Compound & Symmetry & Case & Method & Remark & Result \\
\hline
NaCa4(BO3)3 & Ama2 & - & r2SCAN & - & 44 component of the elastic stiffness tensor in Voigt notation 45.6 GPa; 55 component of the elastic stiffness tensor in Voigt notation 27.9 GPa; 66 component of the elastic stiffness tensor in Voigt notation 45.2 GPa \\
LaPd$_{2}$ZnGa & I-4m2 & - & r2SCAN & - & ⟨V$_{Bader}$⟩(La) 22.4 Å³; ⟨V$_{Bader}$⟩(Pd) 22.4 Å³; ⟨V$_{Bader}$⟩(Zn) 14.9 Å³; ⟨V$_{Bader}$⟩(Ga) 16.3 Å³ \\
Nb$_{2}$Ni$_{2}$Zn & P4/mbm & - & r2SCAN & - & reflectance at 450 nm 60 %; reflectance at 550 nm 57 %; reflectance at 633 nm 58 %; reflectance at 650 nm 57 % \\
amorphous Hf$_{33.33}$O$_{66.67}$ & - & Zn interstitial defect (Zn$_\text{i}$), mean of the individual site values & HSE06 & this method failed its lab check; a learned potential made the glass & double donor level (+2/+1) above E$_{v}$ 4.40 eV; double donor level (+2/+1) below E$_{c}$ 1.21 eV; donor level (+1/0) above E$_{v}$ 3.34 eV; donor level (+1/0) below E$_{c}$ 2.28 eV; transition level (+2/0) above E$_{v}$ 3.87 eV; transition level (+2/0) below E$_{c}$ 1.75 eV \\
TlIBr$_{5}$ & P-1 & - & r2SCAN+rVV10 & - & calculated energy band gap 1.44 eV \\
Mg3V2O8 & Cmce & - & r2SCAN & - & volume 11.0 A^3/atom \\
amorphous 76.5SiO$_{2}$-23.5B$_{2}$O$_{3}$ (mol%) & - & - & r2SCAN+rVV10 & a learned potential made the glass & harmonic vibrational heat capacity per unit mass at 500 K 1.04 J/g·K; harmonic vibrational heat capacity per unit mass at 600 K 1.12 J/g·K \\
FeCo(110) on CaF$_{2}$(110) & - & - & r2SCAN+rVV10 & - & closest atomic contact across the interface 2.28 Å; dipole potential step across the interface 2.54 eV \\